{"formula": "cubic NiInGa", "sg": "F-43m", "xc": "r2SCAN", "V/N [Å3/atom]": 17.2}
{"formula": "orthorhombic Mg4CdSSe4", "sg": "Imm2", "xc": "PBEsol+D3(BJ)", "theoretical minimum direct energy gap [eV]": 2.067}
{"formula": "tetragonal Hf2FeAg", "sg": "P4/mmm", "xc": "r2SCAN", "volume-normalised absorption cross-section of a small spherical particle in water over 400–700 nm [μm²/μm³]": 17, "volume-normalised absorption cross-section of a small spherical particle in water over 700–1350 nm [μm²/μm³]": 7.0}
{"formula": "rhombohedral La2PtAl3", "sg": "R-3m", "xc": "r2SCAN", "average Bader charge of La [e]": 1.17, "average Bader charge of Pt [e]": -2.41, "average Bader charge of Al [e]": 0.02}
{"formula": "K3PuCl6", "sg": "R-3", "xc": "r2SCAN+U", "energy above the convex hull [meV/atom]": 27, "density [g/cm³]": 2.72}
{"formula": "rhombohedral KCeTe2", "sg": "R-3m", "xc": "r2SCAN+rVV10", "bulk modulus [GPa]": 29}
{"formula": "SnBr2", "sg": "Pnma", "xc": "LDA", "V/N [Å3/atom]": 28.2}
{"formula": "trigonal CoAgSn2", "sg": "P-3m1", "xc": "PBEsol", "theoretical VBM–CBM gap [eV]": 0.00}
{"formula": "orthorhombic FeMn5Pt4", "sg": "Amm2", "xc": "r2SCAN", "remark": "doubtful", "formation energy per atom [eV atom⁻¹]": -0.30}
{"formula": "orthorhombic Sc2CoAs", "sg": "Amm2", "xc": "MACE-MPA-0 (machine-learned potential)", "lowest optical-branch frequency at the BZ center (negative for an imaginary mode) [1/cm]": 109.2}
{"formula": "orthorhombic Sc6Ni5Ga", "sg": "Cmmm", "xc": "r2SCAN", "imaginary dielectric function ε2 (interband only) at 0.5 eV": 53, "imaginary dielectric function ε2 (interband only) at 0.75 eV": 25, "imaginary dielectric function ε2 (interband only) at 1 eV": 13, "imaginary dielectric function ε2 (interband only) at 1.25 eV": 8.1, "imaginary dielectric function ε2 (interband only) at 1.5 eV": 5.4, "imaginary dielectric function ε2 (interband only) at 2 eV": 7.3}
{"formula": "monoclinic Ag3UI2F6", "sg": "C2/m", "xc": "HSE06", "magnitude of the largest U magnetic moment within atomic spheres [μ_B]": 0.87}
{"formula": "triclinic C9H10ClNO3S", "sg": "P-1", "xc": "r2SCAN+rVV10", "electron effective mass at 16° from [011] [m_0]": 2.5, "electron effective mass at 4° from [01−1] [m_0]": 4.9}
{"formula": "trigonal FePd2", "sg": "P-3m1", "xc": "r2SCAN", "plasma frequency [eV]": 6.65, "vF,rms [×10⁵ m/s]": 6.16, "ρ·λ [×10⁻¹⁶ Ω m²]": 8.15, "ħω_p,min [eV]": 5.34, "largest principal value of ωp [eV]": 7.21, "ρλ along the most favorable axis [×10⁻¹⁶ Ω m²]": 6.80}
{"formula": "tetragonal NiAlS2 (110) surface", "sg": "I-42d", "case": "5.5 Å thin film", "xc": "PBEsol", "average nearest-neighbor distance [Å]": 2.207, "separation of the film's two opposite outermost atomic planes [Å]": 4.301, "closest atom–atom distance [Å]": 2.151}
{"formula": "cubic Sr11In7 (100) surface", "sg": "Fm-3m", "case": "Sr6In4 termination above 4 Sr", "xc": "r2SCAN", "work function φ [eV]": 2.88}
{"formula": "monoclinic NaCuS2 (001) surface", "sg": "C2/m", "xc": "r2SCAN", "work function φ [eV]": 3.76}
{"formula": "tetragonal Zn2InGa2", "sg": "I4/mmm", "xc": "r2SCAN", "avg. Bader vol. (Zn) [Å3]": 16.6, "avg. Bader vol. (In) [Å3]": 23.2, "avg. Bader vol. (Ga) [Å3]": 18.0}
{"formula": "MgTi2O5", "sg": "C2/c", "xc": "r2SCAN", "electron polaron coupling constant α": 3.67, "polaron binding energy E_pol (electron) [meV]": 335, "Fröhlich polaron coupling constant for holes": 3.69, "binding energy of the hole polaron [meV]": 337}
{"formula": "wurtzite AlN", "sg": "P63mc", "case": "Mg on Al's site next to Si on Al's site", "xc": "HSE06", "association energy (positive = bound) for Fermi level at the valence band maximum [eV]": 0.22, "association energy (positive = bound) for Fermi level in the middle of the gap [eV]": 0.67, "association energy (positive = bound) for Fermi level at the conduction band minimum [eV]": 0.54, "association energy (positive = bound) for neutral defects [eV]": 5.59}
{"formula": "NbCoNi2", "sg": "P4/mmm", "xc": "r2SCAN", "Nb-4d N(EF) per eV per Nb atom": 0.25, "Co-3d N(EF) per eV per Co atom": 0.10, "Ni-3d N(EF) per eV per Ni atom": 0.084}
{"formula": "tetragonal YSc2Sb3 (100) surface", "sg": "I4/mmm", "case": "6.3 Å thin film", "xc": "r2SCAN+SOC", "work function φ [eV]": 4.14}
{"formula": "Cr5Rh6Sb", "sg": "C2/m", "xc": "r2SCAN", "avg. Bader vol. (Cr) [Å3]": 10.5, "avg. Bader vol. (Rh) [Å3]": 16.8, "avg. Bader vol. (Sb) [Å3]": 16.4}
{"formula": "Tl3BSe3", "sg": "P21/m", "case": "holes", "xc": "r2SCAN + SOC", "remark": "The undoped crystal's own electrons and holes change the coefficient by 10 μV/K or more up to 10¹⁸ per cm³ at 900 K, and the second set's often at heavier doping and lower temperature too. Those values hang on the gap, and on giving electrons and holes the same relaxation time. r2SCAN usually makes a gap too narrow. HSE06 gives these bands a gap of 1.10 eV", "peak τ-scaled power factor σS²/τ at 300 K [×10¹⁰ W/(m K² s)]": 6.1, "peak τ-scaled power factor σS²/τ at 600 K [×10¹⁰ W/(m K² s)]": 16, "peak τ-scaled power factor σS²/τ at 900 K [×10¹⁰ W/(m K² s)]": 27}
{"formula": "monoclinic ordered Cs0.25Rb0.75I2", "sg": "Cm", "xc": "r2SCAN", "bulk modulus [GPa]": 8}
{"formula": "tetragonal NaZnP", "sg": "P4/nmm", "case": "P self-interstitial (P_{i}), optimal growth conditions for forming the defect", "xc": "r2SCAN with HSE06 band edges", "ΔEf(q = +2) with the Fermi energy at the VBM [eV]": 1.99, "ΔEf(q = +1) with the Fermi energy at the VBM [eV]": 1.84, "ΔEf(q = 0) with the Fermi energy at the VBM [eV]": 3.03, "ΔEf(q = -1) with the Fermi energy at the VBM [eV]": 3.23}
{"formula": "I41/amd Sn(100) on R-3m Bi(01-12)", "xc": "r2SCAN+rVV10", "work of separation [J m-2]": 0.741, "minimum interfacial distance [Å]": 3.20, "Φ(Sn) − Φ(Bi) [eV]": 0.0424}
{"formula": "monoclinic calcium molybdenum oxide (CaMoO4)", "sg": "C2/m", "xc": "r2SCAN", "electron effective mass m* [m_0]": 2.50}
{"formula": "C4H12N2NiO6S2", "sg": "P21/c", "xc": "HSE06", "theoretical VBM–CBM gap [eV]": 5.13}
{"formula": "KCuSe", "sg": "P63/mmc", "case": "(11-20) surface, 6.2 Å film", "xc": "r2SCAN", "surface ionisation energy [eV]": 4.28}
{"formula": "orthorhombic Mg5Pt6In (001) surface", "sg": "Immm", "case": "12.5 Å thin film", "xc": "optPBE-vdW", "theoretical VBM–CBM gap [eV]": 0.00}
{"formula": "YPt2Ge2", "sg": "C2/m", "xc": "r2SCAN", "electronic density of states at the Fermi level N(EF) [per eV per atom]": 0.35}